First-principles data

When a sheet of TaWSe4 [C2/m] (2 layers) is calculated with r2SCAN+rVV10, the theoretical energy band gap is 0.00 eV.
We ran r²SCAN on cesium silver nickel oxide (Cs3AgNiO3) [No. 107] and found that its formation enthalpy is -1.07 eV atom⁻¹.
We ran r2SCAN+D4 on Y4O5Cl2 [No. 166] and found that its volume per atom is 16.6 Å³ per atom.
When cadmium thorium bromide (CdThBr6) [No. 163] is calculated with r²SCAN, the r2SCAN high-frequency relative permittivity is 3.55.
We ran r2SCAN+U+rVV10 on calcium chromium oxide (Ca2Cr2O5) [No. 46] and found that its theoretical density is 4.02 g cm⁻³.
We ran r²SCAN on hafnium telluride (Hf3Te2) [No. 139] and found that its theoretical density is 10.20 g cm⁻³, its energy above the lowest-energy combination of other phases is -41 meV/atom, its cohesive energy is 5.42 eV atom⁻¹ and its D(EF) is 0.37 per eV per atom.
We ran r²SCAN on Tl2CaO2 [R-3m] and found that its m*e along the lightest axis is 0.50 mₑ, its effective electron mass mn* in the direction of largest mass is 2.23 mₑ, its conduction-band density of states effective mass is 1.89 mₑ, its energy separation to the next conduction band at the CBM is 0.55 eV, its minimum CB to CB+1 separation ΔE_min around the CBM is 0.40 eV and its mh* along the lightest direction is 0.64 mₑ.
When Lu2SnC [P63/mmc] is calculated with r²SCAN, the theoretical density is 9.66 g cm⁻³, the energy above the lowest-energy combination of other phases is -46 meV/atom, the cohesive energy is 5.56 eV atom⁻¹ and the D(EF) is 0.26 per eV per atom.